Calculated properties

Calculations on InOCl/ZrS$_{2}$ bilayer with r²SCAN+rVV10 with HSE06 band edges (remark: this method failed a lab check: barrier for holes) yield a valence band discontinuity ΔE$_{v}$ (positive if higher in the bottom layer) of 1.70 eV.
With r²SCAN+rVV10 with HSE06 band edges, we obtain for MoTe$_{2}$/MgPSe$_{3}$ bilayer (remark: this method failed a lab check: barrier for holes) a valence band discontinuity ΔE$_{v}$ (positive if higher in the bottom layer) of -1.541 eV.
Calculations on CaFI on MoSSe with r²SCAN+rVV10 with HSE06 band edges (remark: this method failed a lab check: barrier for holes) yield a valence band discontinuity ΔE$_{v}$ (positive if higher in the bottom layer) of 1.47 eV.
Calculations on W$_{0.75}$Mo$_{0.25}$Te$_{2}$/WSe$_{2}$ bilayer with r²SCAN+rVV10 with HSE06 band edges (remark: this method failed a lab check: barrier for holes) yield a valence band discontinuity ΔE$_{v}$ (positive if higher in the bottom layer) of -0.382 eV.
Calculations on Sb$_{2}$Te$_{2}$Se/GeS bilayer with r²SCAN+rVV10 with HSE06 band edges (remark: this method failed a lab check: barrier for holes) yield a valence band discontinuity ΔE$_{v}$ (positive if higher in the bottom layer) of -0.291 eV.
Calculations on W$_{0.75}$Mo$_{0.25}$Se$_{2}$/MoSe$_{2}$ bilayer with r²SCAN+rVV10 with HSE06 band edges (remark: this method failed a lab check: barrier for holes) yield a valence band discontinuity ΔE$_{v}$ (positive if higher in the bottom layer) of -0.287 eV.
Calculations on WSi$_{2}$N$_{4}$/Sb$_{2}$Te$_{2}$Se bilayer with r²SCAN+rVV10 with HSE06 band edges (remark: this method failed a lab check: barrier for holes) yield a valence band discontinuity ΔE$_{v}$ (positive if higher in the bottom layer) of 0.546 eV.
Calculations on SiH/HfNCl bilayer with r²SCAN+rVV10 with HSE06 band edges (remark: this method failed a lab check: barrier for holes) yield a valence band discontinuity ΔE$_{v}$ (positive if higher in the bottom layer) of -1.908 eV.